Computed values

RbCdCl3 (space group Pnma) by r²SCAN+rVV10 → nearest-neighbour Cd–Cl distance 2.52 Å, nearest-neighbour Rb–Cl distance 3.26 Å
NbCoGa2 (space group P4/mmm, No. 123) by PBEsol+DMFT → largest lasting magnetic moment of any d shell in the paramagnetic regime 0.329 μ_B, largest instantaneous d-shell magnetic moment 1.707 μ_B, m*/m_band 1.510
TlAlIrO6 (space group P-31c, No. 163) by DFT-r2SCAN → V_zz(O) 7.91 ×10²¹ V/m², EFG asymmetry parameter η at the O site 0.52, absolute value of the nuclear quadrupole coupling constant of oxygen 4.90 MHz, max. NQR freq. (O) 1.40 MHz
Li2CdSnBr6 (space group R3, No. 146) by DFT-r2SCAN → band gap E_g neglecting spin-orbit coupling (r2SCAN) 2.86 eV
HgInTe2 (space group R-3m, No. 166) by r²SCAN+rVV10 → E_f -0.29 eV atom⁻¹
calcium magnesium silicide (space group Pnma, No. 62), mobile electrons by HSE06 + SOC → maximum PF/τ at 300 K 13 ×10¹⁰ W/(m K² s), maximum PF/τ at 900 K 68 ×10¹⁰ W/(m K² s)
Zr3Co2Au3 (space group P-62m) by DFT-r2SCAN → imaginary part of the dielectric constant due to interband transitions at 3 eV 18, imaginary part of the dielectric constant due to interband transitions at 5 eV 7.9
YGa (space group Cmcm, No. 63) by DFT-r2SCAN → d(log moment)/d(log volume) -0.27, B 72.0 GPa
CuTeSeCl (space group P21/c), sheet, 3 layers by rVV10 → energy of cleavage 0.43 J/m^2
Ti3Br2Cl4 (space group P3m1, No. 156), at the lattice parameters of Zr3Br2Cl4 by HSE06+D3 → calculated E_g (direct) 0.478 eV
Y2VAsO8 (space group I-4m2, No. 119) by revTPSS (remark: doubtful: it includes the strain energy of another functional's geometry) → E_f -2.69 eV atom⁻¹
palladium monoselenide (space group P42/mmc, No. 131) by DFT-r2SCAN → real part of the dielectric function at 633 nm 7.7, imaginary permittivity ε″ at 633 nm 22
MoCu3Se4 (space group P-43m, No. 215) by DFT-PBEsol → Poisson's ratio (Voigt–Reuss–Hill average) 0.293, longitudinal acoustic velocity (polycrystalline average) 3.138 km s⁻¹, transverse wave speed c_T in a polycrystalline solid 1.697 km s⁻¹, Debye temperature from elastic constants 204.5 K
La4InGa2 (space group R-3m, No. 166) by DFT-r2SCAN → average volume per atom 30.5 Å^3/atom
Tl2HSBr (space group P4mm, No. 99) by RPA@r²SCAN → E_f -0.59 eV atom⁻¹
MgIn2VO6 (space group P1, No. 1) by r²SCAN+U → onset of opposite-spin states below the top of the valence band 1.36 eV, energy of the other spin channel's band edge above the conduction band minimum 0.75 eV
C6H6ClN5 (space group P21, No. 4) by r²SCAN+rVV10 → hole effective mass m_h* at 9° to the [10−1] axis 20 m0, effective hole mass parallel to b 21 m0
TlTmSe2 (space group R-3m, No. 166) by r²SCAN+rVV10 → bulk modulus B 48 GPa
Ca3MgBr8 (space group R-3m, No. 166) by r²SCAN+rVV10 → density of states effective mass for electrons 0.52 m0, 300 K effective density of conduction-band states N_C 9.4e+18 cm⁻³, energy of the next conduction band above the lowest one 0.47 eV, m_h 1.2 m0, m*_DOS,h 1.7 m0, N_v at 300 K 5.6e+19 cm⁻³
Sr2CeS4 (space group Pbam, No. 55) by r²SCAN+rVV10 → V_zz(Sr) 3.50 ×10²¹ V/m², EFG asymmetry parameter η at the Sr site 0.84, absolute value of the nuclear quadrupole coupling constant of strontium 25.8 MHz, max. NQR freq. (Sr) 4.04 MHz, V_zz(Ce) 11.2 ×10²¹ V/m², EFG asymmetry parameter η at the Ce site 0.67
CrRh4AuGa2 (space group P4/mmm, No. 123) by DFT-r2SCAN → DOS at E_F with SOC 0.37 per eV per atom
PtSnS2 (space group Pc, No. 7) by r²SCAN+rVV10 → average volume per atom 21.0 Å^3/atom
Ag2CdSiS2Se2 (space group C2), +1.6% uniaxial strain along [010], other dimensions held by r²SCAN+D3(BJ) → electron band mass 0.17 m0
Cu2CdSiSe3S (space group Cm, No. 8), N-on-Se substitution (N_{Se}), Wyckoff position 4b at (0.13, 0.22, 0.75), most favourable chemical potential limit for the defect by r²SCAN with HSE06 band edges (remark: further charges may be stable) → defect formation energy of the 0 charge state for E_F at the valence band edge 3.13 eV, defect formation energy of the -1 charge state for E_F at the valence band edge 3.56 eV
amorphous silicon-boron-carbon (8 at.% Si, 35 at.% B and 57 at.% C, mass density 2.946 g cm⁻³) by r²SCAN+rVV10 (remark: a learned potential made the glass; the glass is under strong stress; this method failed its lab check; its conductivities tend to be low) → Allen-Feldman thermal conductivity at 100 K 0.465 W/(m·K), Allen-Feldman thermal conductivity at 150 K 0.848 W/(m·K), Allen-Feldman thermal conductivity at 200 K 1.21 W/(m·K), Allen-Feldman thermal conductivity at 250 K 1.51 W/(m·K), Allen-Feldman thermal conductivity at 400 K 2.10 W/(m·K), Allen-Feldman thermal conductivity at 500 K 2.31 W/(m·K)
ZrRh3Ge2 (space group P63/mmc, No. 194) by DFT-r2SCAN → imaginary part of the dielectric constant due to interband transitions at 0.5 eV 36, imaginary part of the dielectric constant due to interband transitions at 0.75 eV 25, imaginary part of the dielectric constant due to interband transitions at 1 eV 28, imaginary part of the dielectric constant due to interband transitions at 1.25 eV 21, imaginary part of the dielectric constant due to interband transitions at 1.5 eV 22, imaginary part of the dielectric constant due to interband transitions at 2 eV 15
disodium trisilicate (space group P21/c, No. 14) by DFT-r2SCAN → energy above the ground-state hull 18 meV atom⁻¹, atomization energy per atom 5.79 eV atom⁻¹, mass density 2.49 g/cm^3
LaAuOSe (space group P21, No. 4) by DFT-HSE06 → calculated smallest valence-to-conduction band separation at the same k-point 2.14 eV
ZnSnP2 (110) [I-42d]/CuGaSe2 (110) [I-42d] heterostructure by r²SCAN+rVV10 with dielectric-dependent hybrid r²SCAN band edges (remark: not checked against measurements) → valence band lineup (ZnSnP2 measured from CuGaSe2) -0.09 eV, conduction band lineup (ZnSnP2 measured from CuGaSe2) 0.37 eV
vanadium(II) sulfide (space group P63/mmc, No. 194) by DFT-r2SCAN → 3d orbital population per V atom (occupied states) 3.8, VBM-referenced center of mass of the occupied V 3d partial DOS -1.59 eV, 3p orbital population per S atom (occupied states) 4.8, VBM-referenced center of mass of the occupied S 3p partial DOS -4.56 eV
BaPd6In4 (space group P-6m2, No. 187) by DFT-r2SCAN → average volume per atom 20.1 Å^3/atom
palladium(II) sulfate (space group P42/m, No. 84) by r²SCAN shifted to the HSE06 gap → direct absorption onset at α = 1 μm⁻¹ 3.80 eV, calculated energy difference ΔE (absorption onset minus band gap) 0.21 eV, direct absorption onset at α = 10 μm⁻¹ 3.87 eV, α_direct at λ = 589 nm 0.00 per μm, theoretical maximum power conversion efficiency of a 0.5 μm thick solar cell from direct absorption 0.2 %